{"formula": "orthorhombic Sc2SnO5", "sg": "Cmc21, No. 36", "xc": "r²SCAN+rVV10", "total magnetic moment [μB per formula unit]": 0.00}
{"formula": "Ca3Ga2N4", "sg": "C2/c", "xc": "r2SCAN", "total magnetic moment [μB per formula unit]": 0.00}
{"formula": "cubic Mn3Si", "sg": "Fm-3m, No. 225", "xc": "LDA", "total magnetic moment [μB per formula unit]": 1.42}
{"formula": "tetragonal Ti4Co5Ni", "sg": "P4/mmm, No. 123", "xc": "AM05", "total magnetic moment [μB per formula unit]": 0.78}
{"formula": "tetragonal CoNi5Cu4", "sg": "P4/mmm, No. 123", "xc": "SCAN+rVV10", "remark": "another spin order may be lower", "total magnetic moment [μB per formula unit]": 4.15}
{"formula": "hexagonal BaNiO3", "sg": "P63cm, No. 185", "xc": "HSEsol", "total magnetic moment [μB per formula unit]": 0.00}
{"formula": "AgZn2InTe4", "sg": "I-4", "xc": "r2SCAN", "total magnetic moment [μB per formula unit]": 0.00}
{"formula": "monoclinic Mo4CrFe3Si4", "sg": "Pm, No. 6", "xc": "r2SCAN", "remark": "the magnetic order is undecided", "total magnetic moment [μB per formula unit]": 0.00}
{"formula": "MgFeSiO4", "sg": "Pnma", "xc": "r²SCAN+U", "total magnetic moment [μB per formula unit]": 0.00}
{"formula": "monoclinic VPt2S6", "sg": "C2/m, No. 12", "xc": "LDA", "remark": "another spin order may be lower", "total magnetic moment [μB per formula unit]": 1.00}
{"formula": "tetragonal CrCo2Rh", "sg": "I-4m2, No. 119", "xc": "r2SCAN", "total magnetic moment [μB per formula unit]": 0.99}
{"formula": "trigonal MgCdSeS", "sg": "P3m1, No. 156", "xc": "HSEsol", "total magnetic moment [μB per formula unit]": 0.00}